DFT (r2SCAN) run on YV2B6 (P6/mmm) (remark: metallic, and in good metals electrons carry most of the heat) finished: bulk over shear modulus = 1.07, longitudinal sound speed = 9.55 km/s, transverse sound speed = 6.16 km/s, mean sound speed = 6.76 km/s, Debye temperature = 956 K, minimum lattice thermal conductivity = 2.7 W/(m K)
DFT (r2SCAN) run on BiGa(SeO3)3 (P212121) finished: electrons per atom (filled shells, Ga 4p) = 0.8, band centre from the valence band top (filled shells, Ga 4p) = -4.76 eV, electrons per atom (filled shells, Se 4p) = 2.1, band centre from the valence band top (filled shells, Se 4p) = -4.68 eV, electrons per atom (filled shells, O 2p) = 4.9, band centre from the valence band top (filled shells, O 2p) = -2.63 eV